{"compound": "AgPS3", "space_group": "No. 136", "method": "r2SCAN+rVV10", "electric field gradient Vzz at Ag [×10²¹ V/m²]": -5.65, "Ag quadrupolar asymmetry parameter ηQ": 0.00, "electric field gradient Vzz at P [×10²¹ V/m²]": -2.90, "P quadrupolar asymmetry parameter ηQ": 0.46}